Calculated properties

Crystal & Space group & Method & Result \\
\hline
ZrTi2Nb6 & I4/mmm & PBE & unit cell volume 332.3 Å³; number of atoms in the cell 18 \\
CoCu3 & Pm-3m & PET-OMat-S (machine-learned potential) & unit cell volume (4 atoms) 46.53 Å³ \\
YCoSi2 & Cmcm & PBEsol & unit cell volume 250.7 Å³; number of atoms in the cell 16 \\
IrBiTe & P213 & PBEsol & unit cell volume 277.3 Å³; number of formula units Z 4 \\
SrLaSi2 & Cmcm & PBEsol & unit cell volume (16 atoms) 416.0 Å³; volume per atom 26.00 Å³ \\
YScZn & P4/nmm & r2SCAN+rVV10 & unit cell volume (6 atoms) 139.1 Å³; volume per atom 23.18 Å³ \\
RbAcW2O8 & I-4 & HSE06 & unit cell volume 391.2 Å³; number of atoms in the cell 24 \\
CrTa2CN2 & I4/mmm & PBEsol & unit cell volume 122.4 Å³; number of formula units Z 2; volume per atom 10.20 Å³ \\
BaAg2Sb2 & I4/mmm & PBEsol & unit cell volume (10 atoms) 265.3 Å³ \\
InLiSn & F-43m & HSEsol & unit cell volume 263.2 Å³; number of formula units Z 4 \\
MnPt3 & P63/mmc & PBEsol & unit cell volume (Z = 2) 116.7 Å³; volume per atom 14.58 Å³ \\
YSc2N3 & Immm & PBE & unit cell volume 151.6 Å³; number of formula units Z 2; volume per atom 12.63 Å³ \\
LiPtF6 & R-3 & PBE & unit cell volume (hexagonal axes) 307.6 Å³; number of atoms in the cell 24 \\
β-PbO & - & r2SCAN+rVV10 & unit cell volume (8 atoms) 153.8 Å³ \\
Zr6PdGa & Pm-3 & r2SCAN & unit cell volume (Z = 1) 164.4 Å³ \\
Y3Pt4As4 & Immm & PBEsol & unit cell volume 422.7 Å³; number of atoms in the cell 22 \\
CuHg2GaSe4 & I-42m & BLYP+D3(BJ) & unit cell volume 415.0 Å³; number of atoms in the cell 16; volume per atom 25.94 Å³ \\
Os3Si & Fm-3m & PBE & unit cell volume 226.5 Å³; number of atoms in the cell 16; volume per atom 14.15 Å³ \\
ZnV5(PO4)4 & C2/m & r2SCAN+U & unit cell volume (Z = 2) 535.1 Å³ \\
zircon-type LuVO4 & I41/amd & PBEsol & unit cell volume (Z = 4) 303.2 Å³ \\
Al3GaPAsSb2 & Amm2 & LDA & unit cell volume (16 atoms) 394.8 Å³ \\
YTiN & P-3 & r2SCAN & unit cell volume (72 atoms) 1200 Å³ \\
Ga6AlAsSb6 & R3m & PBEsol & unit cell volume (hexagonal axes, 42 atoms) 1169 Å³ \\
Bi4O7 & P-1 & r2SCAN & unit cell volume 344.3 Å³; number of atoms in the cell 22 \\